Formula	Space group	Functional	Result
cubic Ba2O6PbTi	No. 225	PBE	volume of the unit cell 581.2 Å³; number of atoms in the cell 40
orthorhombic AgO4Rb2V	No. 36	PBE+U	volume of the unit cell 641.6 Å³; number of atoms in the cell 32
orthorhombic FeHf2Si	No. 63	PBEsol	volume of the unit cell 254.6 Å³; number of formula units Z 4; volume per atom 15.91 Å³
Tl3GeF7	P4/mbm	PET-MAD-S 1.6 (machine-learned potential)	volume of the unit cell (22 atoms) 375.8 Å³
PbBiInTe4	P3m1	r2SCAN+rVV10	volume of the unit cell 249.3 Å³; number of formula units Z 1
cubic AuPd	No. 221	MACE-MPA-0 (machine-learned potential)	volume of the unit cell 33.75 Å³; number of formula units Z 1; volume per atom 16.87 Å³
trigonal MoSSe3W	No. 156	GFN1-xTB (tight binding)	volume of the unit cell 225.4 Å³; number of formula units Z 2
Cd4SnTe5	Imm2	PBEsol	volume of the unit cell 723.9 Å³; number of atoms in the cell 20
cubic KNa3Nb4O12	No. 229	PBEsol	volume of the unit cell 494.2 Å³; number of formula units Z 2; volume per atom 12.36 Å³
α-lithium iridate	-	LAK	volume of the unit cell 222.7 Å³; number of atoms in the cell 24
CsMnO2	I41/amd	r2SCAN+U	volume of the unit cell 319.7 Å³; number of atoms in the cell 16
tetragonal Al2CuRu	No. 99	PBE	volume of the unit cell 162.6 Å³; number of formula units Z 3; volume per atom 13.55 Å³
hexagonal molybdenum phosphide (MoP)	No. 187	PET-OMat-S (machine-learned potential)	volume of the unit cell (Z = 1) 28.99 Å³; volume per atom 14.49 Å³
monoclinic C2MnMo3	No. 7	r2SCAN	volume of the unit cell (Z = 2) 144.8 Å³; volume per atom 12.07 Å³
cubic lanthanum yttrium oxide (LaYO3)	No. 221	r2SCAN	volume of the unit cell (5 atoms) 79.16 Å³
tetragonal GaGeIn8La6	No. 87	optB88-vdW	volume of the unit cell (32 atoms) 928.7 Å³; volume per atom 29.02 Å³